With PET-OMat-S (machine-learned potential), we obtain for monoclinic Co2PdNiGe8 (space group C2, monoclinic) a conventional cell volume of 373.5 Å³ and a number of atoms in the cell of 24.
Calculations on Cd5Hg2STe6 (space group Cm) with DFT-PBEsol yield a conventional cell volume of 911.3 Å³ and a number of formula units Z of 2.
Calculations on AgCuAuSn (space group F-43m) with MACE-MPA-0 (machine-learned potential) yield a conventional cell volume of 288.5 Å³ and a number of atoms in the cell of 16.
Calculations on monoclinic Mg2Co2Ga3 (space group C2/m, monoclinic) with PET-OMat-S (machine-learned potential) yield a conventional cell volume (Z = 2) of 219.3 Å³.